DFT results

compound; space group; theory; result
Rb4LiI5; Immm; PBEsol; "cell volume V 876.5 Å³; number of formula units Z 2"
Li₃Ga₂; R3̄m, #166; PBE; "unit cell volume (hexagonal axes) 232.3 Å³; number of formula units Z 3"